Calculated properties

With DFT (r2SCAN), we obtain for LaCa3P3 [P2_13] a static k value of 24.